DFT results

Q: What does r2SCAN+U give for Li₂FeIn(P₂O₇)₂ (No. 1)?
A: The average net Bader charge per Li atom is 0.92 e, the average net Bader charge per Fe atom is 2.08 e, the average net Bader charge per In atom is 2.13 e, the average net Bader charge per P atom is 3.89 e and the average net Bader charge per O atom is -1.54 e.

Q: What does DFT-r2SCAN give for Ba₆AgAu₂P (No. 146)?
A: The average net Bader charge per Ba atom is 1.10 e, the average net Bader charge per Ag atom is -1.43 e, the average net Bader charge per Au atom is -1.62 e and the average net Bader charge per P atom is -1.97 e.

Task: estimate the r2SCAN+U result for BaCaNiF₇ (No. 14).
Answer: average net Bader charge per Ba atom 1.76 e, average net Bader charge per Ca atom 1.69 e, average net Bader charge per Ni atom 1.73 e and average net Bader charge per F atom -0.74 e

Q: What does r2SCAN+rVV10 give for Hg2InBi5 (Cm)?
A: The average net Bader charge per Hg atom is -0.24 e, the average net Bader charge per In atom is 0.31 e and the average net Bader charge per Bi atom is 0.04 e.